| compound | symmetry | functional | remark | result |
|---|---|---|---|---|
| monoclinic H4B2O4 | P2_1/c, #14 | PET-OMATPES (a learned potential that was trained on r2SCAN), at its own relaxed structure and not DFT's | - | unit-cell volume 347.2 Å³; number of formula units Z 4 |
| monoclinic HfZrSi4C6 | Cm, #8 | SevenNet-l3i5 (machine-learned potential) | - | unit-cell volume 288.6 Å³; number of atoms in the cell 24 |
| FePt | Pm-3m | EAM (force field) | not the ground state | unit-cell volume (Z = 1) 24.60 Å³ |
| KCoO2 | P4/nmm | LDA+U | not the ground state | unit-cell volume 109.1 Å³; number of formula units Z 2 |
| Ba3Zn3AsPTeO14 | P3 | MACE-MPA-0 (machine-learned potential) | - | unit-cell volume 353.5 Å³; number of atoms in the cell 23 |
| monoclinic Hg3BiSbS2Cl8 | Cm, #8 | SevenNet-l3i5+D3(BJ) (machine-learned potential) | - | unit-cell volume 797.3 Å³; number of atoms in the cell 30 |
| hexagonal Tl2S | P6_3/mmc, #194 | r2SCAN+rVV10 | - | unit-cell volume (6 atoms) 180.3 Å³ |
| Ti3Bi | P63/mmc | HSE06 hybrid DFT | - | unit-cell volume (Z = 2) 146.0 Å³; volume per atom 18.25 Å³ |